Formula, Space group, Case, Theory, Remark, Result
PtTc3, #194, -, r²SCAN, -, energy above the hull (EAH) 0.0 meV/atom; E_coh per atom 6.42 eV/atom; DOS at the Fermi level 0.34 per eV per atom; bare Sommerfeld coefficient 3.24 mJ/(mol K²); density 14.13 g/cm3; formation energy with SOC -0.305 eV/atom
Ti4Mo2Au3C3, C2/c, -, r²SCAN, -, energy above the hull (EAH) 71 meV/atom; E_coh per atom 5.81 eV/atom; DOS at the Fermi level 0.46 per eV per atom; bare Sommerfeld coefficient 13.1 mJ/(mol K²); density 10.14 g/cm3; formation energy with SOC -0.562 eV/atom
Os2BiO6, #15, -, r²SCAN, -, energy above the hull (EAH) 0.0 meV/atom; E_coh per atom 5.14 eV/atom; DOS at the Fermi level 0.31 per eV per atom; bare Sommerfeld coefficient 6.57 mJ/(mol K²); density 10.6 g/cm3; formation energy with SOC -1.152 eV/atom
AmAl3EuO7, #35, -, r²SCAN, -, energy above the hull (EAH) 0.0 meV/atom; E_coh per atom 6.24 eV/atom; DOS at the Fermi level 0.80 per eV per atom; bare Sommerfeld coefficient 22.8 mJ/(mol K²); density 6.14 g/cm3; formation energy with SOC -3.323 eV/atom
ZnCu2Ir, #123, -, r²SCAN, -, energy above the hull (EAH) 16 meV/atom; E_coh per atom 4.20 eV/atom; DOS at the Fermi level 0.47 per eV per atom; bare Sommerfeld coefficient 4.40 mJ/(mol K²); density 12.67 g/cm3; formation energy with SOC -0.099 eV/atom
HfZrTi2Ge2Si6, C2, -, PBEsol+DMFT, -, electronic specific heat coefficient 11.29 mJ/(mol K²)
HfInCuS4, #74, -, r²SCAN, -, entropy of lattice vibrations at 50 K 28.0 J/(mol K); entropy of lattice vibrations at 100 K 77.7 J/(mol K); entropy of lattice vibrations at 200 K 163.8 J/(mol K); entropy of lattice vibrations at 298 K 225.4 J/(mol K); entropy of lattice vibrations at 600 K 341.6 J/(mol K); entropy of lattice vibrations at 1000 K 429.8 J/(mol K)
SrSiF, #166, -, r²SCAN, -, entropy of lattice vibrations at 50 K 5.7 J/(mol K); entropy of lattice vibrations at 100 K 23.1 J/(mol K); entropy of lattice vibrations at 200 K 57.6 J/(mol K); entropy of lattice vibrations at 298 K 83.4 J/(mol K); entropy of lattice vibrations at 600 K 132.9 J/(mol K); entropy of lattice vibrations at 1000 K 170.4 J/(mol K)
K3I2Br, #164, -, r2SCAN+rVV10, -, entropy of lattice vibrations at 50 K 66.0 J/(mol K); entropy of lattice vibrations at 100 K 145.2 J/(mol K); entropy of lattice vibrations at 200 K 241.2 J/(mol K); entropy of lattice vibrations at 298 K 299.4 J/(mol K); entropy of lattice vibrations at 600 K 403.2 J/(mol K); entropy of lattice vibrations at 1000 K 479.4 J/(mol K)
SnZn2Ti3, #65, -, r²SCAN, -, energy above the hull (EAH) 40 meV/atom; E_coh per atom 3.68 eV/atom; DOS at the Fermi level 0.24 per eV per atom; bare Sommerfeld coefficient 3.48 mJ/(mol K²); density 6.49 g/cm3; formation energy with SOC -0.308 eV/atom
alpha-PtO2, #164, -, r2SCAN+rVV10, -, molar heat capacity at constant volume at 50 K 7.2 J/(mol K); molar heat capacity at constant volume at 100 K 16.8 J/(mol K); molar heat capacity at constant volume at 200 K 36.9 J/(mol K); molar heat capacity at constant volume at 298 K 51.6 J/(mol K); molar heat capacity at constant volume at 600 K 67.5 J/(mol K); molar heat capacity at constant volume at 1000 K 72.0 J/(mol K)
Pt3MnCa2, #166, -, r²SCAN, -, energy above the hull (EAH) 0.0 meV/atom; E_coh per atom 5.02 eV/atom; DOS at the Fermi level 0.42 per eV per atom; bare Sommerfeld coefficient 5.94 mJ/(mol K²); density 10.65 g/cm3; formation energy with SOC -0.921 eV/atom
CrGeS3, #11, -, r2SCAN+rVV10, -, molar heat capacity at constant volume at 50 K 20.5 J/(mol K); molar heat capacity at constant volume at 100 K 57.5 J/(mol K); molar heat capacity at constant volume at 200 K 98.0 J/(mol K); molar heat capacity at constant volume at 298 K 111.5 J/(mol K); molar heat capacity at constant volume at 600 K 121.0 J/(mol K); molar heat capacity at constant volume at 1000 K 123.5 J/(mol K)
amorphous Hf-Al-Zr-O (cation ratio Hf:Al:Zr = 52:32:16), -, -, r2SCAN+rVV10, a learned potential made the glass, vibrational entropy at 300 K 2.16 k_B per atom; vibrational zero-point energy 74.3 meV/atom
Ga8Pd3Y3, #12, -, r²SCAN, -, energy above the hull (EAH) 32 meV/atom; E_coh per atom 4.13 eV/atom; DOS at the Fermi level 0.32 per eV per atom; bare Sommerfeld coefficient 10.5 mJ/(mol K²); density 7.50 g/cm3
Ir2SrGe2, #139, -, r²SCAN, -, entropy of lattice vibrations at 50 K 19.0 J/(mol K); entropy of lattice vibrations at 100 K 61.5 J/(mol K); entropy of lattice vibrations at 200 K 129.5 J/(mol K); entropy of lattice vibrations at 298 K 175.5 J/(mol K); entropy of lattice vibrations at 600 K 260.0 J/(mol K); entropy of lattice vibrations at 1000 K 323.5 J/(mol K)
CuNiCo, #156, at 4 GPa, PBEsol+DMFT, -, electronic specific heat coefficient 47.19 mJ/(mol K²)
Ni6Sr3Si2P4, #71, -, r²SCAN, -, energy above the hull (EAH) 63 meV/atom; E_coh per atom 4.54 eV/atom; DOS at the Fermi level 0.56 per eV per atom; bare Sommerfeld coefficient 19.7 mJ/(mol K²); density 5.30 g/cm3
La2Ni4GeP3, P-4m2, -, r²SCAN, -, energy above the hull (EAH) 31 meV/atom; E_coh per atom 5.03 eV/atom; DOS at the Fermi level 0.52 per eV per atom; bare Sommerfeld coefficient 12.2 mJ/(mol K²); density 7.16 g/cm3
Cu4MgSr, #216, -, r²SCAN, -, energy above the hull (EAH) 89 meV/atom; E_coh per atom 3.19 eV/atom; DOS at the Fermi level 0.68 per eV per atom; bare Sommerfeld coefficient 9.60 mJ/(mol K²); density 6.13 g/cm3
ZnPt2Co, #139, -, r²SCAN, -, energy above the hull (EAH) 27 meV/atom; E_coh per atom 4.75 eV/atom; DOS at the Fermi level 0.39 per eV per atom; bare Sommerfeld coefficient 3.68 mJ/(mol K²); density 15.42 g/cm3; formation energy with SOC -0.333 eV/atom
InMg2AgTe4, #121, temperature: 300, "self-consistent phonons (a learned potential corrected by r2SCAN+rVV10, on DFT's structure as the potential relaxed it when warm)", -, "vibrational contribution to the free energy at 300 K by SCPH with an interatomic potential corrected to the r2SCAN level -51.8 meV/atom; SCPH phonon entropy Sph(300 K) from an ML potential with an r²SCAN correction 342.4 J/(mol K); SCPH stabilisation temperature with a machine-learned force field corrected to the r2SCAN level 0.0 K; degree of anharmonicity σ at 300 K from SCPH with a machine-learned potential corrected to r2SCAN, neglecting zero-point vibrations 0.27"
La2CuNiO6, P-1, -, r2SCAN+U, -, energy above the hull (EAH) 24 meV/atom; DOS at the Fermi level 0.10 per eV per atom; bare Sommerfeld coefficient 2.4 mJ/(mol K²); density 7.22 g/cm3
Zr3RhIrAuZn3, P-6, -, r²SCAN, -, energy above the hull (EAH) 12 meV/atom; E_coh per atom 4.85 eV/atom; DOS at the Fermi level 0.55 per eV per atom; bare Sommerfeld coefficient 11.70 mJ/(mol K²); density 10.29 g/cm3; formation energy with SOC -0.691 eV/atom